{"formula": "CsYCoBr₆", "sg": "No. 5", "xc": "r2SCAN+U+rVV10", "electron m* (∥ b) [mₑ]": 22, "effective electron mass at 2° to the a direction [mₑ]": 29}
{"formula": "Li2Pb3USe6", "sg": "C2/m", "xc": "r2SCAN+rVV10", "electron mass in a direction 4° away from the perpendicular to the b–c plane [mₑ]": 8.6, "electron m* (∥ b) [mₑ]": 8.9, "effective mass m_n* for electrons 4° away from the c axis [mₑ]": 18}
{"formula": "BaGaAs", "sg": "No. 8", "xc": "r2SCAN+rVV10", "electron m* (∥ b) [mₑ]": 0.35, "electron mass in a direction 2° away from the perpendicular to the b–c plane [mₑ]": 0.70, "effective mass m_n* for electrons 2° away from the c axis [mₑ]": 1.6}
{"formula": "Cs₄AmO₆", "sg": "No. 167", "xc": "r2SCAN", "m_e* in the ab plane [mₑ]": 48, "c-axis electron effective mass [mₑ]": 9.4}
{"formula": "MnSeO₃", "sg": "No. 14", "xc": "r2SCAN+U", "m_e* at 23° from [101̄] [mₑ]": 3.4, "electron m* (∥ b) [mₑ]": 4.1, "m_e* at 26° from [101] [mₑ]": 6.3}
{"formula": "K₂YSbSe₄", "sg": "No. 10", "xc": "r2SCAN+rVV10", "electron m* (∥ b) [mₑ]": 0.19, "effective electron mass at 8° to the a direction [mₑ]": 0.45, "effective electron mass at 8° to the ab-plane normal [mₑ]": 1.3}
{"formula": "Ag2NiF8", "sg": "P21/c", "xc": "r2SCAN+U", "m_e* at 29° from [101] [mₑ]": 0.78, "m_e* at 9° from [101̄] [mₑ]": 1.8, "electron m* (∥ b) [mₑ]": 22}
{"formula": "CoHfF₆", "sg": "No. 166", "xc": "r2SCAN+U", "m_e* in the ab plane [mₑ]": 24, "c-axis electron effective mass [mₑ]": 18}
{"formula": "Mg₃TeO₆", "sg": "No. 14", "xc": "r2SCAN", "electron mass in a direction 6° away from the perpendicular to the b–c plane [mₑ]": 0.43, "effective mass m_n* for electrons 6° away from the c axis [mₑ]": 0.45, "electron m* (∥ b) [mₑ]": 0.49}
{"formula": "Sn₂Sb₂Te₄S", "sg": "No. 164", "xc": "r2SCAN+rVV10", "m_e* in the ab plane [mₑ]": 0.15, "c-axis electron effective mass [mₑ]": 0.25}
{"formula": "KMgVCl₆", "sg": "No. 15", "xc": "r2SCAN+U+rVV10", "conduction-band effective mass along a [mₑ]": 6.7, "electron m* (∥ b) [mₑ]": 9.8}